DFT results

intermetallic NiPtCu (I4mm)
functional: r²SCAN
bulk resistivity times mean free path along the axis where the product is largest: 8.50 ×10⁻¹⁶ Ω m²
degree of transport spin polarisation: 43 %

CeNi2B2C (cerium nickel borocarbide) (I4/mmm)
functional: r²SCAN
bulk resistivity times mean free path along the axis where the product is largest: 11.7 ×10⁻¹⁶ Ω m²
degree of transport spin polarisation: -22 %

intermetallic Sc5TiGa6 (C2/m)
functional: r²SCAN
bulk resistivity times mean free path along the axis where the product is largest: 30.9 ×10⁻¹⁶ Ω m²

intermetallic Hf3NbV8 (R3m)
functional: r²SCAN
bulk resistivity times mean free path along the axis where the product is largest: 18.7 ×10⁻¹⁶ Ω m²
degree of transport spin polarisation: 36 %

ordered Hf2.5Zr2.5Ga3 (Amm2)
functional: r²SCAN
bulk resistivity times mean free path along the axis where the product is largest: 33.4 ×10⁻¹⁶ Ω m²
degree of transport spin polarisation: -2 %

La3C2Br3 (C222_1)
functional: r2SCAN+rVV10
bulk resistivity times mean free path along the axis where the product is largest: 683 ×10⁻¹⁶ Ω m²

intermetallic Y3Cu3Al8 (Immm)
functional: r²SCAN
bulk resistivity times mean free path along the axis where the product is largest: 35.7 ×10⁻¹⁶ Ω m²

intermetallic BaPt2Cu3 (P6/mmm)
functional: r²SCAN
bulk resistivity times mean free path along the axis where the product is largest: 21.0 ×10⁻¹⁶ Ω m²